First-principles data

L12 Pt3Sn in Pm-3m
functional: PET-OMAD-S (machine-learned potential)
volume of the unit cell (Z = 1): 64.17 Å³

TaBiN2Cl2 in Cmmm
functional: RPBE
cell volume (12 atoms): 236.8 Å³

TiSnBa2O6 in Pmm2
functional: revPBE
cell volume (Z = 1): 144.7 Å³

Al3Ga2As5 in R3m
functional: r2SCAN meta-GGA
conventional cell volume (hexagonal axes): 685.0 Å³
number of formula units Z: 3

Pa2C in P-3m1
functional: r2SCAN meta-GGA
volume of the unit cell (Z = 1): 60.30 Å³
volume per atom: 20.10 Å³

anti-Ruddlesden-Popper Sr4Sb2O in I4/mmm
functional: r2SCAN meta-GGA
unit-cell volume (14 atoms): 431.0 Å³

ReMnBa2O6 in Fm-3m
functional: r2SCAN meta-GGA
conventional cell volume: 544.0 Å³
number of formula units Z: 4

Si2SnGe in Cc
functional: r2SCAN+rVV10
unit-cell volume: 380.2 Å³
number of formula units Z: 4
volume per atom: 23.76 Å³

CuIrSi in Pnma
functional: r2SCAN meta-GGA
conventional cell volume (Z = 4): 164.5 Å³

CdIn2GeSb4 in I-42m
functional: B1WC
unit cell volume: 516.6 Å³
number of atoms in the cell: 16

Pt2YLa in Amm2
functional: r2SCAN meta-GGA
volume of the conventional unit cell: 189.4 Å³
number of atoms in the cell: 8
volume per atom: 23.68 Å³

BiWTi2Zr4 in Amm2
functional: r2SCAN meta-GGA
cell volume: 333.1 Å³
number of formula units Z: 2

ScCrF5 in P21/m
functional: r2SCAN+U
unit cell volume (Z = 4): 417.2 Å³

RhRu in P3m1
functional: SevenNet-0 (machine-learned potential)
cell volume V: 57.03 Å³
number of formula units Z: 2

BeSr2Sb2 in Cmc2_1
functional: HSE12s
cell volume: 639.7 Å³
number of atoms in the cell: 20

γ-Si3N4
functional: r2SCAN meta-GGA
volume of the conventional unit cell: 460.3 Å³
number of atoms in the cell: 56